Calculated properties

Crystal; Space group; Method; Remark; Result
vanadium diiodide; P3̄m1; PBE+D3(BJ); -; unit-cell volume (3 atoms) 92.05 Å³
Ni₃Zn₂Al₈; Cmmm; r²SCAN; -; unit-cell volume (Z = 2) 386.4 Å³
In₃GaTe₄; Cm; r²SCAN+D3(BJ); -; "cell volume V 552.6 Å³; number of formula units Z 2"
Ba2OsH6; Fm-3m; PBE; -; cell volume (Z = 4) 531.0 Å³
wurtzite magnesium sulphide; P6₃mc; PBEsol; -; "volume of the conventional unit cell 90.19 Å³; number of atoms in the cell 4; volume per atom 22.55 Å³"
SrSnF₆; Fm3̄m; r²SCAN; -; "unit cell volume 673.8 Å³; number of atoms in the cell 32; volume per atom 21.06 Å³"
LaLuO3; P-6m2; PBEsol; -; "unit cell volume 98.02 Å³; number of formula units Z 1"
Cs₂K₂H₃Br; Pmmm; r²SCAN+D4; -; "cell volume V 265.5 Å³; number of atoms in the cell 8"
Magnéli phase W₁₀O₂₉; -; HSE06; doubtful: the cell isn't fully relaxed; "conventional cell volume 1071 Å³; number of formula units Z 2"
GeSi₃C; R3m; MACE-MPA-0 (machine-learned potential); -; "volume of the unit cell (hexagonal axes) 501.1 Å³; number of formula units Z 6; volume per atom 16.70 Å³"
CdZn₅S₆; R3; PBEsol; -; "unit cell volume (hexagonal axes, Z = 3) 721.7 Å³; volume per atom 20.05 Å³"
InGa₅AlSb₇; R3m; PBE; -; "cell volume V (hexagonal axes) 1300 Å³; number of formula units Z 3"